Computed values

[PBEsol+DMFT] orthorhombic CoAsTe in Pmn2_1: electronic specific-heat coefficient γ = 1.869 mJ/(mol K²)
[PBEsol+DMFT] Ti4SnTe8 in F-43m, (001) surface, 11.2 Å film: electronic specific-heat coefficient γ = 66.66 mJ/(mol K²)
[PBEsol+DMFT] Pt5PdCo6 in Immm: electronic specific-heat coefficient γ = 241.7 mJ/(mol K²)
[PBEsol+DMFT] hexagonal Ti4CdSb in P-6m2: electronic specific-heat coefficient γ = 21.642 mJ/(mol K²)
[PBEsol+DMFT] monoclinic HfZrCo2Zn in C2: electronic specific-heat coefficient γ = 12.410 mJ/(mol K²)
[PBEsol+DMFT] IrCu2Ni in I4/mmm, -1.6% biaxial strain in the (100) plane: electronic specific-heat coefficient γ = 21.920 mJ/(mol K²)
[PBEsol+DMFT] rhombohedral Co2Sb3 in R-3c: electronic specific-heat coefficient γ = 14.260 mJ/(mol K²)
[PBEsol+DMFT] orthorhombic Ti2WCo3Ge3 in Amm2: electronic specific-heat coefficient γ = 23.751 mJ/(mol K²)
[PBEsol+DMFT] orthorhombic AgTaNbMo3 in Cmm2: electronic specific-heat coefficient γ = 13.926 mJ/(mol K²)
[PBEsol+DMFT] monoclinic CoTi2S4 in C2/m, (100) surface, t_film = 16.4 Å: electronic specific-heat coefficient γ = 23.352 mJ/(mol K²)
[PBEsol+DMFT] monoclinic Mg2Ni10As3P in C2: electronic specific-heat coefficient γ = 34.80 mJ/(mol K²)
[PBEsol+DMFT] Ta2RuAl3 in R-3m: electronic specific-heat coefficient γ = 11.448 mJ/(mol K²)
[PBEsol+DMFT] trigonal V2CrS4Se2 in P3m1: electronic specific-heat coefficient γ = 25.659 mJ/(mol K²)
[PBEsol+DMFT] tetragonal Ir2CoPt in P4mm: electronic specific-heat coefficient γ = 19.876 mJ/(mol K²)
[PBEsol+DMFT] monoclinic TiTa2Te4 in C2/m: electronic specific-heat coefficient γ = 23.996 mJ/(mol K²)
[PBEsol+DMFT] trigonal Ti6O in P-31m: electronic specific-heat coefficient γ = 13.006 mJ/(mol K²)